DFT results

Ni3W (space group Pmmn, #59) by DFT-PBEsol => unit-cell volume (8 atoms) 91.92 Å³, volume per atom 11.49 Å³
DyAs (space group Fm-3m, #225) by AM05 => conventional cell volume 188.3 Å³, number of atoms in the cell 8
HTaO3 (space group R-3c, #167) by DFT-PBEsol => volume of the conventional unit cell (hexagonal axes) 266.5 Å³, number of atoms in the cell 30
Ag2TeSe4 (space group Pbam, #55) by r²SCAN+rVV10 => conventional cell volume 344.1 Å³, number of atoms in the cell 14
Sn3HfCa4O12 (space group P-1, #2) by SevenNet-l3i5+D3(BJ) (machine-learned potential) => volume of the conventional unit cell 252.4 Å³, number of formula units Z 1
SnGeN2 (space group P-6m2, #187) by DFT (LDA) => unit cell volume (4 atoms) 59.11 Å³
Sn6Pd4AuCo (space group P-3m1, #164) by MACE-MPA-0 (machine-learned potential) => conventional cell volume (12 atoms) 247.2 Å³
ZnTe by RPBE => unit cell volume (8 atoms) 246.0 Å³
NaLiBe2As2 (space group P-3m1) by PET-OMAD-S+D3(BJ) (machine-learned potential) => conventional cell volume 93.91 Å³, number of formula units Z 1, volume per atom 15.65 Å³
Na3PO4 (space group R3c, #161) by DFT-r2SCAN => cell volume V (hexagonal axes, Z = 6) 585.6 Å³
α-quartz SiO2 by PW91 => conventional cell volume (9 atoms) 121.2 Å³
LaPd4Ag2 (space group I4/mmm) by DFT-PBEsol => unit cell volume 247.3 Å³, number of formula units Z 2, volume per atom 17.67 Å³
SnCu2SiO6 (space group Pmm2, #25) by PET-OMat-S (machine-learned potential) (remark: not the ground state) => cell volume 134.7 Å³, number of formula units Z 1, volume per atom 13.47 Å³
TaScC2 (space group I41/amd, #141) by DFT-r2SCAN => unit-cell volume 185.6 Å³, number of formula units Z 4
Ga2Cu2Te3Se (space group C2, #5) by DFT-r2SCAN => unit cell volume 414.1 Å³, number of formula units Z 2
VNb2Se4Te2 (space group P3m1, #156) by r²SCAN+rVV10 => unit-cell volume (Z = 1) 218.1 Å³
Mn3Cu3Li4Sb2O16 (space group Cm, #8) by DFT-r2SCAN => unit-cell volume (56 atoms) 567.3 Å³
Nb3Ru4Cu (space group I4/mmm) by DFT-r2SCAN => unit cell volume (Z = 2) 240.5 Å³
TiCaCl6 (space group R-3, #148) by DFT-PBEsol => unit cell volume (hexagonal axes) 589.5 Å³, number of formula units Z 3
Ga2AlAs2Sb5 (space group R3m) by DFT-HSE06 => unit cell volume (hexagonal axes) 896.3 Å³, number of atoms in the cell 30
ZrWSi2 (space group Pmmm) by DFT-r2SCAN => unit cell volume 64.08 Å³, number of formula units Z 1, volume per atom 16.02 Å³
MgCe2B6C3 (space group P6/mmm, #191) by DFT-r2SCAN => conventional cell volume (12 atoms) 130.8 Å³
TiNi6Si4 (space group P-6m2, #187) by DFT-r2SCAN => cell volume 129.0 Å³, number of formula units Z 1
MoHfO5 (space group C2, #5) by DFT-PBEsol => unit cell volume (28 atoms) 340.2 Å³, volume per atom 12.15 Å³
ZnKCsS2O6 (space group R3m, #160) by DFT-PBEsol => cell volume V (hexagonal axes, 33 atoms) 503.1 Å³, volume per atom 15.25 Å³
GaTe (space group Cm) by PET-OMAD-S+D3(BJ) (machine-learned potential) => unit cell volume 222.5 Å³, number of formula units Z 4
PdRb3F5 (space group Pnma, #62) by r²SCAN+rVV10 => cell volume V 735.5 Å³, number of atoms in the cell 36
InGaSe2 (space group C2/m) by PET-OMat-S+D3(BJ) (machine-learned potential) => conventional cell volume (16 atoms) 402.8 Å³, volume per atom 25.18 Å³
PdTi5 (space group Cmmm, #65) by DFT-r2SCAN => unit cell volume (Z = 2) 199.3 Å³
BeBaSi2O6 (space group P21, #4) by DFT-r2SCAN => unit cell volume (Z = 2) 248.6 Å³
As2SeS2 (space group R-3m) by optB86b-vdW => unit cell volume (hexagonal axes, Z = 3) 320.6 Å³, volume per atom 21.37 Å³
InCu2N (space group R-3m, #166) by DFT-PBEsol => unit cell volume (hexagonal axes, Z = 3) 158.9 Å³